## CeNiZn (No. 189)
r²SCAN results
ρ: 8.12 g/cm3
ΔE vs. competing phases: 27 meV atom⁻¹
E_coh: 3.73 eV/atom
D(E_F): 1.06 per eV per atom

## Y₂Si₂O₇ (yttrium pyrosilicate) (No. 14)
r²SCAN results
ρ: 4.54 g/cm3
ΔE vs. competing phases: 31 meV atom⁻¹
E_coh: 6.88 eV/atom
expt.: Y2Si2O7 (keiviite, monoclinic, thortveitite group, C2/m): density 4.05 g/cm³

## MgCr2TiO6 (R3)
r2SCAN+U results
ρ: 4.54 g/cm3
ΔE vs. competing phases: 35 meV atom⁻¹

## Ni₄RbSi₂ (No. 166), NSP calculation
r²SCAN results
ρ: 5.35 g/cm3
E_coh: 4.36 eV/atom
D(E_F): 0.41 per eV per atom